Simulation summary

| Formula | Space group | Theory | Result |
|---|---|---|---|
| triclinic NbSI₂ | P1 | r2SCAN+D4 | volume of the conventional unit cell 761.5 Å³; number of formula units Z 6 |
| orthorhombic Ca₂GaSnN₃ | Cmc2₁ | r2SCAN | volume of the conventional unit cell (Z = 4) 414.1 Å³ |
| trigonal Cd₂ZnS₂Te | P3m1 | PET-OMat-S (machine-learned potential) | volume of the conventional unit cell (Z = 1) 163.6 Å³ |
| triclinic Cu₂CdHfSe₄ | P1 | PBEsol | volume of the conventional unit cell 379.4 Å³; number of formula units Z 2; volume per atom 23.71 Å³ |
| RbCu2Zn2As3 | P-4m2 | PET-OMat-S (machine-learned potential) | volume of the conventional unit cell 171.9 Å³; number of formula units Z 1; volume per atom 21.49 Å³ |
| orthorhombic germanium carbide | Pmma | PBEsol | volume of the conventional unit cell (Z = 4) 97.77 Å³ |
| tetragonal ZrOTe | P4/nmm | HSE06+D3 | volume of the conventional unit cell 110.6 Å³; number of formula units Z 2 |
| tetragonal BaZn₃In | I4mm | PET-MAD-S 1.6 (machine-learned potential) | volume of the conventional unit cell 237.3 Å³; number of atoms in the cell 10 |
| tetragonal YCoPH | P4/nmm | r2SCAN | volume of the conventional unit cell (Z = 2) 104.5 Å³ |
| monoclinic Zn₂Hg₃S₂Te₃ | Cm | Stillinger-Weber (force field) | volume of the conventional unit cell 547.1 Å³; number of atoms in the cell 20 |
| tetragonal Sr₂Sc | I4/mmm | PBEsol | volume of the conventional unit cell 236.0 Å³; number of formula units Z 2 |
| tetragonal ZrTiFe₂Ir₂Al₂ | P-4m2 | PBEsol | volume of the conventional unit cell (8 atoms) 110.0 Å³ |
| Na3Cu3SeS2 | Cmcm | r2SCAN+rVV10 | volume of the conventional unit cell 786.6 Å³; number of atoms in the cell 36; volume per atom 21.85 Å³ |
| Gd2Hf2O7 | Fd-3m | r2SCAN | volume of the conventional unit cell (Z = 8) 1170 Å³ |
| CsNaH2O2 | Pm | SevenNet-0 (machine-learned potential) | volume of the conventional unit cell 115.7 Å³; number of formula units Z 1; volume per atom 19.29 Å³ |
| monoclinic Cd₃ZnTeSSe₂ | Cm | MACE-MPA-0+D3(BJ) (machine-learned potential) | volume of the conventional unit cell 442.8 Å³; number of atoms in the cell 16 |
| orthorhombic Tl₂SBr₃Cl₃ | Fmm2 | HSE06 | volume of the conventional unit cell (36 atoms) 1065 Å³; volume per atom 29.59 Å³ |
| tetragonal Mg₃O₂ | P4/nmm | r2SCAN | volume of the conventional unit cell (80 atoms) 942.4 Å³ |
| orthorhombic TaWRu | Amm2 | MACE-MPA-0 (machine-learned potential) | volume of the conventional unit cell 191.8 Å³; number of formula units Z 4; volume per atom 15.98 Å³ |
| orthorhombic Ca₃SSe₂ | Immm | LDA | volume of the conventional unit cell (12 atoms) 280.1 Å³ |
| tetragonal Pt₅PbGe | P4/mmm | HSE06 | volume of the conventional unit cell (Z = 1) 117.0 Å³ |
| orthorhombic Hf₃Zr₆N | Cmc2₁ | r2SCAN | volume of the conventional unit cell 846.8 Å³; number of formula units Z 4; volume per atom 21.17 Å³ |
| TeCl2 | P42/mnm | MACE-MPA-0+D3(BJ) (machine-learned potential) | volume of the conventional unit cell 211.3 Å³; number of formula units Z 2 |
| cubic Cs₂AuAsCl₆ | Fm-3m | PET-MAD-S 1.6 (machine-learned potential) | volume of the conventional unit cell (40 atoms) 1130 Å³; volume per atom 28.26 Å³ |
| rock-salt sodium bromide | - | r2SCAN+D3 | volume of the conventional unit cell 204.0 Å³; number of formula units Z 4 |
| cubic ScCuZnAl | F-43m | mBEEF | volume of the conventional unit cell (Z = 4) 246.3 Å³ |
| platinum | - | GFN1-xTB (tight binding) | volume of the conventional unit cell 69.20 Å³; number of atoms in the cell 4; volume per atom 17.30 Å³ |
| rhombohedral Pb₇S₅SeTe | R3m | MACE-MPA-0 (machine-learned potential) | volume of the conventional unit cell (hexagonal axes) 1208 Å³; number of atoms in the cell 42; volume per atom 28.77 Å³ |
| tetragonal ZrLiGe | I4/mmm | PBEsol | volume of the conventional unit cell (12 atoms) 208.3 Å³ |
| Sr5Ga5Sn | P-6m2 | PET-MAD-S 1.6 (machine-learned potential) | volume of the conventional unit cell (Z = 1) 304.2 Å³ |
| LiYSe2 | R-3m | r2SCAN | volume of the conventional unit cell (hexagonal axes, Z = 3) 278.4 Å³ |
| AgCrO4 | Cmcm | r2SCAN+U | volume of the conventional unit cell 339.6 Å³; number of formula units Z 4 |